DFT results

Within rev-vdW-DF2, Ge₂BiGaTe₅ (No. 156) is found to have a unit cell volume (Z = 1) of 260.8 Å³.
ZrPtSi₃ (No. 10) was studied in PET-OMat-S (machine-learned potential), where its unit cell volume (10 atoms) equals 168.0 Å³.
Fe₂RhAu (No. 139) was studied in PET-OMat-S (machine-learned potential), where its unit cell volume (8 atoms) equals 112.6 Å³.
Within GGA-PBE, PdSi (No. 194) is found to have a volume of the unit cell (Z = 2) of 63.73 Å³.
MgZnO2 (P3m1) was studied in rigid-ion Morse (force field), where its conventional cell volume equals 142.6 Å³, its number of atoms in the cell equals 12 and its volume per atom equals 11.88 Å³.
Within r2SCAN+rVV10, BeCN2 (P1) is found to have a cell volume V (Z = 2) of 70.64 Å³.
Within r²SCAN, Mo₃Al₄Si₂ (No. 5) is found to have a unit cell volume of 522.4 Å³ and a number of formula units Z of 4.
Within GGA-PBEsol, MgCd₂Se₂Te (No. 8) is found to have a cell volume V of 352.9 Å³, a number of formula units Z of 2 and a volume per atom of 29.41 Å³.
Within r2SCAN+rVV10, BaCaZn (Cmcm) is found to have a cell volume V of 457.8 Å³, a number of formula units Z of 4 and a volume per atom of 38.15 Å³.
Within r²SCAN, GaB2As3 (P3m1) is found to have a unit-cell volume (Z = 1) of 99.34 Å³.
wurtzite CdSe was studied in PBE+D3, where its unit cell volume (4 atoms) equals 114.8 Å³.
zincblende BN was studied in r2SCAN+D3(BJ), where its unit cell volume (Z = 4) equals 46.67 Å³ and its volume per atom equals 5.834 Å³.